Computed values

Formula  Symmetry  Functional  Result
TiV4W  F-43m  HSE  conventional cell volume (Z = 4) 337.8 Å³
Li2EuGeS4  I-42m  r²SCAN+rVV10  conventional cell volume (16 atoms) 323.2 Å³